DFT results

crystal  space group  theory  mean Hg-site bond distance (CN = 6) [Å]
ordered Hg0.5Cd0.5SnSe2  C2/m  r²SCAN  2.942